{"formula": "Heusler ScPd₂Al", "xc": "r2SCAN", "shear modulus [GPa]": 43.6, "Young's modulus [GPa]": 119, "Poisson ratio": 0.36, "density [g/cm³]": 7.41, "hydrostatic bulk modulus [GPa]": 143, "universal anisotropy index": 0.48}
{"formula": "AgAu₂In₂", "sg": "P4/mbm, tetragonal", "xc": "r2SCAN", "colour CIELAB (L*)": 93, "colour CIELAB (a*)": 0.00, "colour CIELAB (b*)": 0.00, "colour CIELAB (C*)": 0.00}
{"formula": "BeZn₃S₄", "sg": "P4̄3m, cubic", "xc": "SevenNet-0 (machine-learned potential)", "Poisson's ratio (Hill average)": 0.299, "longitudinal speed of sound in a polycrystal [km/s]": 5.735, "transverse speed of sound in a polycrystal [km/s]": 3.069, "elastic Debye temperature [K]": 384.9}
{"formula": "Ni20AlB14", "sg": "Fm-3m", "case": "(110) surface, ending in 2 B over 5 Ni and, on the other side, ending in Ni6AlB6 over 2 B", "xc": "r2SCAN", "mean surface energy [J/m²]": 2.30, "mean tensile surface stress averaged over directions [N/m]": 2.0}